We ran r²SCAN on the scandium zirconium titanium nitride Sc2ZrTiN4 (P2/m) and found that its ε2^inter(0.5 eV) is 9.1, its ε2^inter(0.75 eV) is 3.4, its ε2^inter(1 eV) is 4.8, its ε2^inter(1.25 eV) is 4.3, its ε2^inter(1.5 eV) is 3.0 and its ε2^inter(2 eV) is 1.8. We ran r²SCAN on glassy Fe–Co–Ni–Zr (30 at.% Fe, 28 at.% Co, 22 at.% Ni and 20 at.% Zr) (remark: a learned potential made the glass) and found that its mass density is 7.99 g/cm3. We ran r²SCAN on CsH2PO3 (cesium dihydrogen phosphite) (P21/c) and found that its enthalpy of formation is -1.8 eV atom⁻¹. When TiTaMn2Ir2Al2 (P-4m2) is calculated with r²SCAN, the average Bader charge of Ti is 1.45 e, the average Bader charge of Ta is 1.31 e, the average Bader charge of Mn is -0.36 e, the average Bader charge of Ir is -2.98 e and the average Bader charge of Al is 1.96 e. When C9H19AlN2 (Pmmn) is calculated with r2SCAN+rVV10, the effective mass of holes in the a direction is 1.3 m_0, the hole effective mass along b is 1.7 m_0 and the mh* (∥ c) is 14 m_0. When intermetallic Y4CuIn3 (P4/mmm) is calculated with r²SCAN, the electric field gradient (EFG) Vzz at copper nuclei is 1.67 ×10²¹ V/m², the ηQ(Cu) is 0.00, the Cu NQCC (absolute value) is 8.90 MHz and the highest-frequency Cu NQR line is 4.45 MHz. When Si substituting for Bi in LaBiAl2O6 (Imm2) (1 in 4) is calculated with r²SCAN, the substitution energy E_sub is -0.2 eV. When the indium gallium aluminum phosphide InGaAl3P5 (Imm2) is calculated with GGA-PBEsol, the ε(0) is 12. When the (11-21) surface of SrPd3Cu2 (P6/mmm) is calculated with r2SCAN+rVV10, the surface energy σ is 1.6 J/m2. We ran LDA on the sodium gallium selenide NaGaSe2 (I-42d) and found that its lowest zone-centre optic mode frequency (negative when imaginary) is 47.08 cm-1. When V3AsO (Cmcm) is calculated with r²SCAN, the enthalpy of formation is -1.1 eV atom⁻¹. We ran r²SCAN on intermetallic Ta3Rh3Pd2 (Pmmm) and found that its lightness in the CIE L*a*b* color space is 83, its CIELAB a* is -1, its color parameter b* is 3 and its chroma (C*ab) is 3.